First-principles data

formula & symmetry & system & theory & remark & result \\
\hline
AuCu$_{4}$Zn$_{4}$ & I4/mmm & - & DFT (r2SCAN) & - & density of states at the Fermi level with spin-orbit coupling 0.28 per eV per atom \\
P4$_{2}$/mnm IrO$_{2}$(100)/P2$_{1}$/c Ca$_{3}$WO$_{6}$(010) interface & - & - & r2SCAN+rVV10 & - & shortest distance across the interface 1.94 Å; interfacial dipole energy 2.20 eV \\
CsPa2Cl8 & P-1 & - & r2SCAN+rVV10 & - & absolute value of the spin moment μ$_{S}$ at the Pa site (SOC included) 1.18 Bohr magnetons; total spin magnetic moment with spin-orbit coupling 2.83 μB per formula unit \\
Mo$_{8}$Ta$_{3}$ & C2/m & (100) facet, 11.3 Å thick layer & DFT (r2SCAN) & - & work function 3.6 eV \\
Sc2SnS5 & C2/m & - & DFT (r2SCAN) & - & average volume per atom 23 Å³/atom \\
HgS$_{2}$Zn & Pmn2$_{1}$ & biaxial ε$_{∥}$ = -0.75%, (001) plane & Stillinger-Weber (force field) & - & lowest optical-branch frequency at the BZ center (negative for an imaginary mode) 25.58 cm⁻¹ \\
Cd$_{5}$SSe$_{4}$ & Cm & zinc atom occupying a cadmium lattice site (site 1 of 5), 1 out of 15 & DFT (r2SCAN) & - & lattice parameter a 14.19 Å; lattice constant b 4.283 Å; c-axis length 10.48 Å; mean distance between the dopant and its 4 nearest neighbours 2.447 Å; relative change in volume per atom -1.648 % \\
chalcopyrite AlCuTe$_{2}$ & - & - & r2SCAN+rVV10 and r2SCAN & - & position of the strongest infrared absorption band 318 cm⁻¹; intensity of the strongest IR band 323 km/mol; total integrated IR intensity 770 km/mol; largest ω$_{LO}$ among the polar modes 334 cm⁻¹ \\
B2 HfIr & - & (111) facet & DFT (PBEsol) & - & surface energy per unit area 1.9 J/m^2 \\
NaAgPuI6 & P312 & - & r2SCAN+U & - & average volume per atom 40 Å³/atom \\
BiNiTe & Pmn2$_{1}$ & (012) facet, nonmagnetic calculation & DFT (PBEsol) & - & surface energy per unit area 0.5 J/m^2 \\
Ba$_{2}$GeO$_{6}$Sc & Fm-3m & - & DFT (r2SCAN) & - & magnetic polarization J 0.089 T; electron spin polarisation at ε$_{F}$ -99 % \\
film of TiAl(101) on Ta-ended tungsten carbide-type TaN(10−12) & - & - & r2SCAN+rVV10 & this method failed its lab check & work of separation W$_{sep}$ 3.37 J/m^2; work of adhesion W$_{ad}$ (at most 2γ_metal) 3.37 J/m^2; contact angle 50 deg \\
AsRhTi & Pnma & neutral titanium-site vacancy, Ti-rich limit & DFT (r2SCAN) & - & unrelaxed defect formation energy 2.93 eV; change in total magnetic moment 0.0 Bohr magnetons \\
BIn$_{4}$P$_{2}$Sb$_{3}$ & R3m & - & DFT (r2SCAN) & - & formation energy per atom 0.0 eV atom⁻¹ \\
CdSe$_{5}$Zn$_{4}$ & R3m & aluminum atom occupying a zinc lattice site, Wyckoff site 3a, x = 0, y = 0, z = 0.2 & DD-RSH-CAM & - & (1+/0) thermodynamic transition level above the valence band edge 2.44 eV; (1+/0) thermodynamic transition level below the conduction band edge 0.02 eV \\
chalcopyrite Ga2AsP & I-42d & As vacancy, in the growth that favours it most & r2SCAN with HSE06 band edges & further charges may be stable & energy of formation for net charge +3 with the electron chemical potential at the VBM 1.87 eV; energy of formation for net charge +2 with the electron chemical potential at the VBM 1.96 eV; energy of formation for net charge +1 with the electron chemical potential at the VBM 1.91 eV; energy of formation for net charge 0 with the electron chemical potential at the VBM 2.92 eV; energy of formation for net charge -1 with the electron chemical potential at the VBM 3.79 eV; energy of formation for net charge -2 with the electron chemical potential at the VBM 5.46 eV \\
Ca$_{5}$Cl$_{12}$Pb & C2/m & - & r2SCAN+rVV10 & - & Pb 6s orbital occupancy per atom 2.0; Pb 6s-band center vs. VBM (occupied states) -5.70 eV; Pb 6p orbital occupancy per atom 1.3; Cl 3p orbital occupancy per atom 5.7; Cl 3p-band center vs. VBM (occupied states) -1.77 eV \\
CaP$_{2}$SrZn & Cmc2$_{1}$ & 600 K & DFT (r2SCAN) & - & median group velocity of heat-carrying phonons along the direction of lowest thermal conductivity 1.8 km s⁻¹; median lifetime of heat-carrying phonons along the direction of lowest thermal conductivity 5.3 ps \\
Pd5AuSn4 & Immm & - & DFT (r2SCAN) & - & ρλ product along the least favorable axis 20.4 ×10⁻¹⁶ Ω m² \\
Ba$_{2}$HfO$_{6}$Ti & P4mm & hole-type charge carriers & r2SCAN+SOC & - & Seebeck coefficient at 900 K and a carrier concentration of 1e+18 cm⁻³ 779 μV/K; Seebeck coefficient at 900 K and a carrier concentration of 1e+19 cm⁻³ 581 μV/K; Seebeck coefficient at 900 K and a carrier concentration of 1e+20 cm⁻³ 384 μV/K; Seebeck coefficient at 900 K and a carrier concentration of 1e+21 cm⁻³ 197 μV/K \\
AgAu$_{2}$Pt & P4/mmm & - & DFT (r2SCAN) & - & interband ε$_{2}$ at 0.5 eV 33; interband ε$_{2}$ at 0.75 eV 26; interband ε$_{2}$ at 1 eV 19; interband ε$_{2}$ at 1.25 eV 19; interband ε$_{2}$ at 1.5 eV 18; interband ε$_{2}$ at 2 eV 14 \\
Sr2Pt4Ge3Bi & P-4m2 & - & DFT (r2SCAN) & - & ρλ product along the least favorable axis 46.6 ×10⁻¹⁶ Ω m² \\
MgCd2ZnTe4 & I-4 & - & HSEsol & - & average volume per atom 32 Å³/atom \\